| formula | space group | functional | result |
|---|---|---|---|
| S4Se4Sn3Zr | P2/m | PET-MAD-S 1.6+D3(BJ) (machine-learned potential) | cell volume V (12 atoms) 294.9 Å³ |
| CrLiP2S7 | C2 | r2SCAN+rVV10 | volume of the unit cell 554.6 Å³; number of atoms in the cell 22 |
| PdSb3Zr2 | P-4m2 | optB88-vdW | volume of the unit cell 136.8 Å³; number of atoms in the cell 6; volume per atom 22.81 Å³ |
| Co2Sb2Ta | P-3m1 | PET-OMat-S (machine-learned potential) | unit cell volume (Z = 1) 107.5 Å³ |
| AgCo | P63/mmc | DFT-PBEsol | cell volume V (Z = 2) 54.97 Å³ |
| LuGe3 | Cmcm | r2SCAN+SOC | unit cell volume (16 atoms) 312.9 Å³ |
| EuPb3S4 | Cmmm | r2SCAN+rVV10 | cell volume (Z = 2) 417.8 Å³ |
| Ta3GeC2 | P63/mmc | DFT-r2SCAN | cell volume V (12 atoms) 156.8 Å³ |